First-principles data

Sr₂AlSbO₅ [P2₁2₁2₁, #19] by r2SCAN -> unit-cell volume (Z = 4) 531.4 Å³
Sc₆Os₇Ni₁₆ [Fm3̄m, #225] by PBE -> unit-cell volume 1637 Å³, number of atoms in the cell 116
trigonal Se [P3221] by PBEsol -> unit-cell volume (3 atoms) 72.39 Å³
ZnSnF₄ [P1̄, #2] by HSE06 -> unit-cell volume 172.2 Å³, number of atoms in the cell 12